First-principles data

HfAgIn [Pmmn]
functional: DFT (r2SCAN)
nearest neighbours (Ag–In): 2.78 Å
nearest neighbours (Hf–In): 2.98 Å

La2NiPtP2 [P-6m2]
functional: DFT (r2SCAN)
electrons per atom (filled shells, La 5d): 2.1
band centre from the Fermi level (filled shells, La 5d): -3.07 eV
electrons per atom (filled shells, La 4f): 0.2
band centre from the Fermi level (filled shells, La 4f): -2.15 eV
electrons per atom (filled shells, Ni 3d): 8.9
band centre from the Fermi level (filled shells, Ni 3d): -1.84 eV

BaPdSe2 [Cmcm], at 300 K
functional: r²SCAN+rVV10
cubic forces at classical thermal displacements percent of harmonic: 22
four phonon percent of heat carrying phonons scattering: 16
tunnelling percent of conductivity: 6

Co4AsP3 [Pm]
functional: DFT (r2SCAN)
nearest neighbours (Co–P): 2.17 Å
nearest neighbours (Co–As): 2.29 Å

Sc4HfCu5 [P4/mmm]
functional: DFT (r2SCAN)
net magnetic moment: 0.03 μB per atom

Fe2O(BO3) warwickite [P2_1/c]
functional: hybrid DFT (HSE06)
sizes of the largest moments within atomic spheres (Fe): 4.00 μB

Cs2SiAs2 [Ibam]
functional: r²SCAN+rVV10 and r²SCAN
electron Frohlich coupling: 1.91
electron polaron binding: 32 meV
electron polaron mass: 1.1 m_e
hole Frohlich coupling: 2.00
hole polaron binding: 33 meV
hole polaron mass: 1.1 m_e

HfO2 [Pca2_1], aluminum replacing hafnium next to fluorine replacing oxygen
functional: hybrid DFT (HSE06)
remark: the host may rearrange around Al_Hf–F_O(+2)
transition level above valence band (+2/+1): 0.35 eV
transition level below conduction band (+2/+1): 5.73 eV

RbCuF6 [R-3]
functional: DFT (PBEsol)
lowest optical phonon at the zone centre (negative if imaginary): 68.98 cm⁻¹

BaSr2 [R-3m]
functional: DFT (r2SCAN)
interband ε2 (0.5 eV): 42
interband ε2 (0.75 eV): 27
interband ε2 (1 eV): 18
interband ε2 (1.25 eV): 15
interband ε2 (1.5 eV): 15
interband ε2 (2 eV): 8.7

Li5NI2 [Immm]
functional: PET-OMAD-S (machine-learned potential)
lowest optical phonon at the zone centre (negative if imaginary): 60.12 cm⁻¹

Bi2SeS2 [Immm]
functional: hybrid DFT (HSE06)
electronic permittivity: 14.0
refractive index: 3.74
birefringence: 0.531
reflectance below the gap: 0.334
electronic polarisability: 28.6 Å³ per formula unit